Computed values

formula, symmetry, system, method, energy of oxygen adsorption with the revised Perdew–Burke–Ernzerhof (RPBE) functional [eV]
Mn₆Fe₇ intermetallic, "R-3m, rhombohedral", (0001) slab, RPBE, -0.938